[SevenNet-l3i5 (machine-learned potential)] BaSrW2O8 [I-4]: cell volume V (24 atoms) = 396.9 Å³
[PET-OMat-S (machine-learned potential)] NiAuAg6In4 [Cm]: cell volume V = 450.5 Å³, number of atoms in the cell = 24, volume per atom = 18.77 Å³
[r²SCAN] Pr2RuZn4 [P4/nmm]: volume of the unit cell = 273.1 Å³, number of atoms in the cell = 14
[GFN1-xTB (tight binding)] SiC [P3m1]: conventional cell volume = 91.89 Å³, number of atoms in the cell = 8
[r2SCAN+rVV10] CsSiF5 [C2]: unit-cell volume (28 atoms) = 522.2 Å³
[PET-OMat-S (machine-learned potential)] GeSb2S2Te2 [Imm2]: volume of the conventional unit cell = 408.8 Å³, number of formula units Z = 2
[GGA-PBEsol] Cu3Li [Pm-3m]: cell volume V = 45.78 Å³, number of atoms in the cell = 4
[PET-MAD-S 1.6 (machine-learned potential)] Ca2Mg4Zn [R-3m]: unit cell volume (hexagonal axes, Z = 3) = 535.6 Å³
[r2SCAN+rVV10] EuSO4 [P21/m]: cell volume V (Z = 2) = 151.6 Å³
[PET-MAD-S 1.6 (machine-learned potential)] RbAg5 [P6/mmm]: unit cell volume = 136.4 Å³, number of formula units Z = 1
[PBE+D3] zircon-type LuPO4: unit-cell volume = 278.2 Å³, number of atoms in the cell = 24
[r2SCAN+U] Sc3WO6 [R32]: unit-cell volume (hexagonal axes) = 1415 Å³, number of formula units Z = 12
[GGA-PBE] CSi5 [Amm2]: volume of the unit cell = 405.2 Å³, number of formula units Z = 4
[GGA-PBE] RuVO4 [P-421m]: unit cell volume = 122.7 Å³, number of atoms in the cell = 12, volume per atom = 10.22 Å³
[r²SCAN] CoP [Pnma]: unit cell volume = 90.40 Å³, number of atoms in the cell = 8
[GGA-PBEsol] PdSn4 [Ccce]: volume of the unit cell = 471.4 Å³, number of atoms in the cell = 20
[GGA-PBEsol] Mo2CoPtSi2 [R-3m]: unit cell volume (hexagonal axes, 18 atoms) = 282.6 Å³
[PET-MAD-S 1.6 (machine-learned potential)] GaN: cell volume V = 45.49 Å³, number of atoms in the cell = 4, volume per atom = 11.37 Å³
[PET-OMAD-S+D3(BJ) (machine-learned potential)] LiInBr2I2 [P2/m]: unit cell volume = 170.0 Å³, number of atoms in the cell = 6, volume per atom = 28.33 Å³
[r²SCAN] Sr4FePtO8 [Cmmm]: conventional cell volume (28 atoms) = 379.7 Å³
[GGA-PBE] B1 LiBr: unit cell volume = 167.4 Å³, number of atoms in the cell = 8, volume per atom = 20.92 Å³
[r²SCAN] κ-carbide Co3AlC: cell volume V (Z = 1) = 51.40 Å³, volume per atom = 10.28 Å³
[r2SCAN+rVV10] MgZnSi2P4 [Pc]: volume of the unit cell = 317.3 Å³, number of formula units Z = 2
[r²SCAN] PtNi3Si4 [Cmc21]: unit cell volume = 408.2 Å³, number of atoms in the cell = 32, volume per atom = 12.76 Å³
[MACE-MPA-0 (machine-learned potential)] SbAs [R3m] (remark: doubtful: it relaxed to a cell whose proportions differ from the given one's by over 8%): volume of the unit cell (hexagonal axes, 6 atoms) = 163.6 Å³, volume per atom = 27.26 Å³
[GGA-PBEsol] Pt5NiSi6 [C2/m]: unit-cell volume = 347.8 Å³, number of atoms in the cell = 24, volume per atom = 14.49 Å³
[HSE] AgTlO2 [C2/m]: unit-cell volume (Z = 2) = 129.6 Å³, volume per atom = 16.20 Å³
[DFT-LDA] monoclinic CrS: unit-cell volume (Z = 4) = 97.76 Å³
[GGA-PBEsol] Cr2AlNbSe6 [R3]: unit cell volume (hexagonal axes) = 587.9 Å³, number of atoms in the cell = 30
[r²SCAN] RbZr2Ti4Si10AsTe [Imm2]: unit cell volume = 659.7 Å³, number of atoms in the cell = 38
[mBEEF] Ag2Sb2Se3S3 [Cm]: volume of the unit cell = 483.6 Å³, number of formula units Z = 2
[HSE] MgVO3 [Cmcm]: volume of the unit cell = 276.9 Å³, number of atoms in the cell = 20